1. Cu₄PdTa (F4̄3m): r2SCAN meta-GGA (remark: metallic, and in good metals electrons carry most of the heat) Wiedemann–Franz estimate of κ_e at T = 300 K 18 W/mK, bulk modulus divided by modulus of rigidity 2.22, longitudinal wave velocity 5.24 km s⁻¹, v_t 2.78 km s⁻¹, mean sound velocity v_m 3.11 km s⁻¹, Debye temperature 396 K, minimum phonon thermal conductivity 1.1 W/mK
2. Cu₄Rh (I4/m): r2SCAN meta-GGA DOS within ~0.4 eV of E_F 0.577 states/eV per atom
3. KPbAsCl6 (P312): r²SCAN+rVV10 shifted to the HSE06 gap direct-transition absorption onset at α = 1 × 10⁴ cm⁻¹ 4.03 eV, theoretical blueshift of the absorption onset from the bandgap 0.14 eV, direct-transition absorption onset at α = 10 × 10⁴ cm⁻¹ 4.27 eV, direct absorption coefficient at 589 nm 0.00 per μm, maximum theoretical PV efficiency for a 0.5-micrometer-thick absorber (direct absorption only) 0.0 %
4. MoTeO6 (R-3), interstitial Mo: r²SCAN with HSE06 band edges (remark: further charges may be stable) number of unpaired spins in charge state +6 0.00, number of unpaired spins in charge state +5 1, number of unpaired spins in charge state +4 0.00, number of unpaired spins in charge state +2 0.00